First-principles data

Task: estimate the PET-OMat-S (machine-learned potential) result for TaWPt6 in P-6m2.
Answer: unit cell volume (8 atoms) 125.8 Å³

Task: estimate the PBEsol result for Ba2Mg3Ge in R-3m.
Answer: unit cell volume (hexagonal axes, 18 atoms) 517.8 Å³

Q: What does r2SCAN give for Ga2AlBAs4 in Cm, #8?
A: The unit cell volume is 325.7 Å³, the number of atoms in the cell is 16 and the volume per atom is 20.36 Å³.

Task: estimate the PBEsol result for Ta2NbC3 in P-62m.
Answer: unit cell volume (6 atoms) 71.30 Å³

Task: estimate the r2SCAN+D4 result for Sc3CrO6 in R-3, #148.
Answer: unit cell volume (hexagonal axes, 60 atoms) 675.0 Å³ and volume per atom 11.25 Å³

Q: What does HSE06 give for Hf6ZrTiAs2 in P4/mmm?
A: The unit cell volume is 240.2 Å³ and the number of atoms in the cell is 10.

Q: What does r2SCAN+rVV10 give for U2VSe6 in C2/m, #12?
A: The unit cell volume (Z = 2) is 499.3 Å³.

Q: What does PBEsol give for Sc3AlN4 in P21/m?
A: The unit cell volume is 168.0 Å³, the number of atoms in the cell is 16 and the volume per atom is 10.50 Å³.

Q: What does PBEsol give for CaSeF in C2/m?
A: The unit cell volume (12 atoms) is 249.7 Å³ and the volume per atom is 20.81 Å³.

Task: estimate the r2SCAN result for ZrRu3Ga2 in P4/mmm, #123.
Answer: unit cell volume 88.74 Å³, number of formula units Z 1 and volume per atom 14.79 Å³

Q: What does PBEsol give for SrCd2As2 in P-3m1, #164?
A: The unit cell volume is 125.3 Å³, the number of atoms in the cell is 5 and the volume per atom is 25.07 Å³.

Q: What does AM05 give for CuZn2AlS4 in I-42m, #121?
A: The unit cell volume is 300.6 Å³ and the number of formula units Z is 2.

Task: estimate the MACE-MPA-0 (machine-learned potential) result for SrIrFeGe2 in I-4m2.
Answer: unit cell volume (Z = 2) 191.0 Å³

Task: estimate the r2SCAN+U result for Na2CuFeO4 in P2/m, #10.
Answer: unit cell volume (8 atoms) 86.64 Å³ and volume per atom 10.83 Å³

Task: estimate the r2SCAN+rVV10 result for CdBeSe2 in Pna2_1, #33.
Answer: unit cell volume 351.0 Å³ and number of formula units Z 4

Task: estimate the r2SCAN+rVV10 result for copper(I) perrhenate in P2/c, #13.
Answer: unit cell volume 128.2 Å³ and number of atoms in the cell 12

Task: estimate the BEEF-vdW result for In3GaPAs3 in Cm, #8.
Answer: unit cell volume 444.4 Å³ and number of atoms in the cell 16

Task: estimate the r2SCAN+rVV10 result for germanium-I.
Answer: unit cell volume (8 atoms) 180.4 Å³

Task: estimate the r2SCAN result for CaSiAs2 in I-42d, #122.
Answer: unit cell volume (Z = 4) 386.4 Å³

Task: estimate the HSE06 result for AlSb(BO3)2 in C2, #5.
Answer: unit cell volume (20 atoms) 272.4 Å³

Task: estimate the WC result for LaPt5 in P6/mmm, #191.
Answer: unit cell volume 110.4 Å³ and number of atoms in the cell 6

Task: estimate the r2SCAN result for AgCuAl2Te4 in I-4.
Answer: unit cell volume 464.2 Å³ and number of atoms in the cell 16

Q: What does PET-OMat-S (machine-learned potential) give for Nb2MoVO8 in Cmm2, #35 (remark: not the ground state; doubtful: it relaxed to a cell whose proportions differ from the given one's by over 8%)?
A: The unit cell volume (24 atoms) is 289.9 Å³ and the volume per atom is 12.08 Å³.

Q: What does PBEsol give for In3GaP4 in R3m, #160?
A: The unit cell volume (hexagonal axes, 24 atoms) is 577.6 Å³.